| compound | space group | functional | result |
|---|---|---|---|
| Ca4Li5Al3 intermetallic | P2/m | DFT (PBEsol) | cell volume V (12 atoms) 278.5 Å³ |
| Na2ScHf2As3S2 | I4/mmm | DFT (r2SCAN) | cell volume V 415.8 Å³; number of atoms in the cell 20 |
| 1T-PtSe2 | P-3m1 | DFT (LDA) | cell volume V 57.41 Å³; number of atoms in the cell 3; volume per atom 19.14 Å³ |
| AlGeSe | R-3m | HSE06+D3 | cell volume V (hexagonal axes) 417.2 Å³; number of formula units Z 6; volume per atom 23.18 Å³ |